DFT results

DFT-r2SCAN gives KLiTiO3 (Cmcm) a total magnetic moment of 0.00 μB per formula unit.